strontium chromium molybdenum oxide Sr₂CrMoO₆ in #14 by r²SCAN+U => m_e* (DOS) 1.3 mₑ, effective density of states at the conduction band edge at 300 K 3.8e+19 cm⁻³, energy separation to the next conduction band of the same spin 0.00 eV, separation between the spin-up and spin-down conduction band minima 1.18 eV, hole eff. mass 3.3 mₑ, hole DOS effective mass 5.7 mₑ
sodium aluminate in #33 by the Bethe-Salpeter equation (on r²SCAN's bands) => BSE binding energy of the lowest singlet exciton 0.977 eV, splitting between the lowest singlet and the first non-dark singlet 415 meV, energy of the lowest singlet exciton relative to the lowest triplet 159.5 meV
Cs2ZnAt4 in P21/m by r²SCAN+rVV10 => energy above the ground-state hull 0.0 meV atom⁻¹, ρ 5.77 g cm⁻³, E_form (SOC) -1.042 eV per atom
intermetallic NiPd₂Cu₆ in #12 by DFT-r2SCAN => electric field gradient V_zz at Ni -2.71 ×10²¹ V/m², quadrupole asymmetry parameter for nickel 0.50, absolute value of the nuclear quadrupole coupling constant of nickel 10.6 MHz, highest pure quadrupole resonance frequency of nickel 5.51 MHz, electric field gradient V_zz at Pd 2.00 ×10²¹ V/m², quadrupole asymmetry parameter for palladium 0.83
intermetallic Ba₂Pt₄InGa₃ in #115 by DFT-r2SCAN (remark: metallic, and in good metals electrons carry most of the heat) => Pugh's ductility index (B/G) 5.48, longitudinal speed of sound 3.28 km s⁻¹, v_t 1.26 km s⁻¹, average sound velocity 1.42 km s⁻¹, characteristic Debye temperature Θ 152 K, κ_min 0.41 W/(m·K)
Ba3Tm4O9 in R32 by DFT-r2SCAN => single-crystal elastic constant C11 208 GPa, single-crystal elastic constant C12 87.1 GPa, single-crystal elastic constant C13 60.1 GPa, single-crystal elastic constant C33 235 GPa, single-crystal elastic constant C44 46.2 GPa, single-crystal elastic constant C14 -6.5 GPa
Pt5Pb in Cmmm by PET-OMAD-S (machine-learned potential) => lowest optical-branch frequency at the BZ center (negative for an imaginary mode) 79.61 cm^-1
intermetallic Ta₂Nb₂Ru₅ in #71 by DFT-r2SCAN => Debye temperature from elastic wave velocities 366.1 K
zirconium indium nitride Zr₂InN in #166 by DFT-r2SCAN => ω_p 3.90 eV, r.m.s. Fermi speed 5.02 ×10⁵ m/s, resistivity–mean free path product (ρλ) 17.7 ×10⁻¹⁶ Ω m², lowest plasma frequency ω_p 3.82 eV, ħω_p (max) 3.94 eV, ρλ product along the best axis 17.5 ×10⁻¹⁶ Ω m²
intermetallic Mo₂RhAg in #47 by DFT-HSE06 => lowest optical-branch frequency at the BZ center (negative for an imaginary mode) 101.6 cm^-1
silver lead neptunium oxide Ag₂Pb₂NpO₆ in #12 by DFT-r2SCAN => energy above the ground-state hull 80 meV atom⁻¹, cohesive energy 4.56 eV per atom, ρ 7.24 g cm⁻³, E_form (SOC) -1.538 eV per atom
intermetallic ZrRuPt₂ in #123, 99Ru Mössbauer effect by DFT-r2SCAN => Ru Mössbauer isomer shift with respect to ruthenium metal -0.31 mm/s, quadrupole coupling eQV_zz at the Ru site -0.24 mm/s, electric field gradient V_zz at Ru -3.16 ×10²¹ V/m², quadrupole asymmetry parameter for ruthenium 0.00
silver magnesium fluoride Ag₃MgF₇ in #12 by DFT-r2SCAN => single-crystal elastic constant C44 24.5 GPa, single-crystal elastic constant C55 20.7 GPa, single-crystal elastic constant C66 21.0 GPa, single-crystal elastic constant C15 16.6 GPa, single-crystal elastic constant C25 -4.1 GPa, single-crystal elastic constant C35 1.6 GPa
Mg5ZnN4 in Pmmn by DFT-r2SCAN => single-crystal elastic constant C11 245 GPa, single-crystal elastic constant C12 65.5 GPa, single-crystal elastic constant C13 56.7 GPa, single-crystal elastic constant C22 223 GPa, single-crystal elastic constant C23 57.6 GPa, single-crystal elastic constant C33 280 GPa
PoBiBr in P3m1, +1% uniaxial strain along [11-20] by r²SCAN+rVV10 => mean atomic volume 35.9 Å3/atom
ThCr2Si2-type Zn₂BaP₂ by DFT-r2SCAN => energy offset between the first and second valence bands 0.13 eV
intermetallic FeGa in #63 by WC (remark: not the ground state) => magnetic moment per atom 0.95 Bohr magnetons per atom
Pr₂(HPO₃)₃·H₂O in #14, F dopant on an O site, site multiplicity 4, Wyckoff letter e, coordinates 0.34 0.12 0.8 by r²SCAN with HSE06 band edges (remark: 4f levels left out) => (−/+) level relative to the valence band maximum 3.98 eV, (−/+) level's depth below the conduction band minimum 3.44 eV
sodium lithium bismuth chloride Na₂LiBiCl₆ in #146 by r²SCAN + SOC => valence-band spin splitting 5 meV, spin-splitting energy ΔE (CB) 19 meV, spin-splitting coefficient α_CB 0.16 eV Å
MnVO4 in Cmcm, temperature: 300, grain: 50 by Boltzmann equation in r²SCAN+U+rVV10 => average phonon linewidth-to-frequency ratio at 300 K from the Boltzmann transport equation with r2SCAN+U 2.65 %, relative contribution of phonon coherences to the lattice thermal conductivity at 300 K (BTE, r2SCAN+U) 5.90 %
lithium strontium plutonium oxide LiSrPuO₅ in #15 by DFT-r2SCAN => d_NN(Pu–O) 1.90 Å, d_NN(Li–O) 1.98 Å, d_NN(Sr–O) 2.44 Å
potassium nickel protactinium telluride KNiPaTe₃ in #11 by r²SCAN+rVV10 => (ρλ)_max (worst transport axis) 494 ×10⁻¹⁶ Ω m², charge-current spin polarization P_j -51 %
Ti4Ni3Pd in R-3m by DFT-r2SCAN => d_NN(Ti–Ni) 2.46 Å, d_NN(Ti–Pd) 2.69 Å
intermetallic SrMg₃Au in #11 by DFT-r2SCAN (remark: metallic, and in good metals electrons carry most of the heat) => Pugh's ductility index (B/G) 3.89, longitudinal speed of sound 3.29 km s⁻¹, v_t 1.44 km s⁻¹, average sound velocity 1.63 km s⁻¹, characteristic Debye temperature Θ 164 K, κ_min 0.40 W/(m·K)
Ca3SiO in Pnma, holes by HSE06 + SOC => thermoelectric power (TEP) at 300 K with doping of 1e+18 per cubic centimetre 412 uV/K, thermoelectric power (TEP) at 300 K with doping of 1e+19 per cubic centimetre 226 uV/K, thermoelectric power (TEP) at 300 K with doping of 1e+20 per cubic centimetre 79 uV/K
manganese in #229 by r²SCAN, with independent particles => thin-film extinction coefficient (k) at λ = 248 nm 2.91, film n at 248 nm 1.91
copper indium oxide Cu₃InO₆ in #65 by DFT-r2SCAN => B_0 190 GPa
lithium molybdenum oxide Li₄MoO₅ in #2 by DFT-r2SCAN => static k value 20.5
titanium cobalt nickel carbide Ti₅Co₂NiC₅ in #51, double counting: fixed, bands: pbesol, kelvin: 600 by PBEsol+DMFT at 600 K with a fixed double counting => magnetic-ion share of the DMFT DOS at the gap edge where that share is smaller (0 if gapless or if a wide band sets the gap) 0.00 %
Ca3Cr3(PO4)4 in P-1 by r²SCAN+U => single-crystal elastic constant C45 -2.4 GPa, single-crystal elastic constant C46 3.0 GPa, single-crystal elastic constant C56 -4.4 GPa
C20H32Cl9In3P4 in P1 by r²SCAN+rVV10 => energy above the ground-state hull 64 meV atom⁻¹, cohesive energy 4.22 eV per atom, ρ 1.89 g cm⁻³
ordered Ba₀.₂₅Sr₀.₇₅S in #123, for T = 300 K by r²SCAN+rVV10 => phonon frequency below which 50% of the heat is carried 50 cm^-1, phonon frequency below which 90% of the heat is carried 119 cm^-1